Computed values

When Ba2SrWO6 [I4/m, No. 87] is calculated with r2SCAN shifted to the HSE06 gap, the onset of direct absorption at 1 per μm is 4.73 eV, the calculated onset above band gap is 0.34 eV, the onset of direct absorption at 10 per μm is 4.97 eV, the direct absorption at 589 nm is 0.00 per μm and the efficiency of an ideal solar cell 0.5 μm thick by direct absorption is 0.0 %. When SmMoO4Cl [C2/m, No. 12] is calculated with r2SCAN shifted to the HSE06 gap (remark: 4f levels left out), the onset of direct absorption at 1 per μm is 4.53 eV, the calculated onset above band gap is 0.62 eV, the onset of direct absorption at 10 per μm is 5.14 eV, the direct absorption at 589 nm is 0.00 per μm and the efficiency of an ideal solar cell 0.5 μm thick by direct absorption is 0.0 %. When GdAt2Cl [C2/m] is calculated with r2SCAN+rVV10 shifted to the HSE06 gap, the onset of direct absorption at 1 per μm is 3.52 eV, the calculated onset above band gap is 0.32 eV, the onset of direct absorption at 10 per μm is 4.44 eV, the direct absorption at 589 nm is 0.00 per μm and the efficiency of an ideal solar cell 0.5 μm thick by direct absorption is 1.2 %. When ZnGa2Se2S2 [C2, No. 5] is calculated with r2SCAN shifted to the HSE06 gap, the onset of direct absorption at 1 per μm is 2.99 eV, the calculated onset above band gap is 0.14 eV, the onset of direct absorption at 10 per μm is 3.80 eV, the direct absorption at 589 nm is 0.00 per μm and the efficiency of an ideal solar cell 0.5 μm thick by direct absorption is 5.0 %.